Simulation summary

1. CaFe2AsN in Cmcm, No. 63: r²SCAN cell volume 287.6 Å³, number of atoms in the cell 20
2. MgSbF5 in Pnma: HSE06 conventional cell volume (Z = 4) 420.6 Å³